Simulation summary

We ran rev-vdW-DF2 on ZnPbO₂ in #129 and found that its unit-cell volume (Z = 2) is 129.1 Å³ and its volume per atom is 16.13 Å³.